First-principles data

formula; symmetry; theory; result
CrNb₃S₆ (chromium niobium sulfide); P6₃22; r2SCAN+rVV10; total spin moment 3.02 μB/formula unit
TaCaNaSe₂S₂; Pnma; r2SCAN+rVV10; total magnetic moment 0.00 μB/formula unit